Task: estimate the HSE06 result for MgZn3Se4 in Pm.
Answer: calculated density 4.644 g/cc and average nearest-neighbour interatomic distance 2.478 Å

Q: What does r²SCAN give for MoCo4Al3 in P4/mmm?
A: The calculated density is 7.110 g/cc, the average nearest-neighbour interatomic distance is 2.497 Å, the lattice parameter along the a axis is 4.098 Å, the length of lattice vector c is 5.737 Å and the Co-site bond length averaged over the 8 nearest neighbours is 2.501 Å.

Task: estimate the r²SCAN result for FeCoB2 in Pmn2_1.
Answer: calculated density 7.23 g/cc, formation energy with respect to competing phases 34 meV/atom, cohesive energy 5.69 eV/atom and total density of states (TDOS) at E_F 0.46 per eV per atom

Task: estimate the r2SCAN+rVV10 result for RhBi3Te in P21/m.
Answer: calculated density 9.82 g/cc

Task: estimate the r²SCAN result for Au2Ag2SnBi in Cmcm.
Answer: calculated density 12.20 g/cc, average nearest-neighbour interatomic distance 2.833 Å, lattice parameter along the a axis 5.900 Å, unit-cell parameter b 14.54 Å, length of lattice vector c 5.948 Å and Ag-site bond length averaged over the 12 nearest neighbours 3.023 Å

Task: estimate the PBEsol result for LuMnNiGe2 in I-4m2.
Answer: calculated density 9.373 g/cc, average nearest-neighbour interatomic distance 2.477 Å, average distance between Mn and its 4 nearest neighbours 2.346 Å and average distance between Ni and its 4 nearest neighbours 2.346 Å

Task: estimate the r²SCAN result for Ni8Ge in I4/mmm.
Answer: calculated density 9.29 g/cc, formation energy with respect to competing phases 35 meV/atom, cohesive energy 4.64 eV/atom and total density of states (TDOS) at E_F 0.91 per eV per atom

Task: estimate the r2SCAN+rVV10 result for Bi2CrSbS6 in P2_1/m.
Answer: calculated density 5.52 g/cc, formation energy with respect to competing phases 35 meV/atom and cohesive energy 3.56 eV/atom

Task: estimate the r²SCAN result for Ti5Ni4Al in P4/mmm.
Answer: calculated density 5.965 g/cc, average nearest-neighbour interatomic distance 2.592 Å, lattice parameter along the a axis 2.921 Å, length of lattice vector c 16.35 Å and Ni-site bond length averaged over the 8 nearest neighbours 2.587 Å

Q: What does r²SCAN give for barium hexafluoroiridate(IV) in R-3?
A: The calculated density is 6.43 g/cc, the formation energy with respect to competing phases is -118 meV/atom and the cohesive energy is 4.53 eV/atom.

Q: What does r2SCAN+rVV10 give for amorphous Zr-Sc-O (cation ratio Zr:Sc = 94:6) (remark: a learned potential made the glass)?
A: The mass density (ρ) is 5.43 g/cc.

Task: estimate the r²SCAN result for amorphous Mo7Co3 (remark: a learned potential made the glass; some cells are partly ordered).
Answer: mass density (ρ) 9.81 g/cc

Q: What does r2SCAN+rVV10 give for amorphous HfSiON (26.9 at.% Hf, 11.5 at.% Si, 30.8 at.% O and 30.8 at.% N) (remark: a learned potential made the glass)?
A: The mass density (ρ) is 8.05 g/cc.

Q: What does r²SCAN give for Ca3LaO4 in R-3m?
A: The calculated density is 4.59 g/cc, the formation energy with respect to competing phases is 46 meV/atom and the total density of states (TDOS) at E_F is 0.15 per eV per atom.

Q: What does r²SCAN give for Hf3AsN in Cmcm?
A: The calculated density is 12.97 g/cc, the formation energy with respect to competing phases is -18 meV/atom, the cohesive energy is 6.68 eV/atom and the total density of states (TDOS) at E_F is 0.28 per eV per atom.

Task: estimate the r2SCAN+U result for Co2GeO5 in C2/c.
Answer: calculated density 6.37 g/cc and formation energy with respect to competing phases 50 meV/atom

Task: estimate the r²SCAN result for La5AlSi2O13 in Pm.
Answer: calculated density 5.49 g/cc, formation energy with respect to competing phases 5 meV/atom and cohesive energy 6.91 eV/atom

Task: estimate the r2SCAN+rVV10 result for amorphous S-Si-Ge-Te (26 at.% Si, 12 at.% Ge and 9 at.% Te, balance S) (remark: a learned potential made the glass).
Answer: mass density (ρ) 2.558 g/cc, Young modulus 14.583 GPa, average coordination number 2.737, average bond length 2.267 Å and energy of formation from the elements -0.453 eV/atom

Q: What does r²SCAN give for Cs3Te22 in I4/m?
A: The calculated density is 5.44 g/cc, the formation energy with respect to competing phases is 17 meV/atom, the cohesive energy is 2.36 eV/atom and the total density of states (TDOS) at E_F is 0.23 per eV per atom.

Q: What does r2SCANh give for Li4Fe3GaO8 in R-3m?
A: The calculated density is 4.56 g/cc and the formation energy with respect to competing phases is 38 meV/atom.

Q: What does r2SCAN+rVV10 give for bismuth disulfide in P2_1/m?
A: The calculated density is 6.13 g/cc, the formation energy with respect to competing phases is 37 meV/atom and the cohesive energy is 3.24 eV/atom.

Task: estimate the r²SCAN result for Sr4GaSi3 in Pmm2.
Answer: calculated density 3.66 g/cc, formation energy with respect to competing phases 3 meV/atom, cohesive energy 3.55 eV/atom and total density of states (TDOS) at E_F 0.24 per eV per atom

Task: estimate the r2SCAN+rVV10 result for CuIn5Te8 in P-42m.
Answer: calculated density 5.76 g/cc, formation energy with respect to competing phases 7 meV/atom and cohesive energy 3.07 eV/atom

Task: estimate the r2SCAN+rVV10 result for amorphous Te-Ge-Se (34 at.% Ge and 24 at.% Se, balance Te) (remark: a learned potential made the glass).
Answer: mass density (ρ) 5.03 g/cc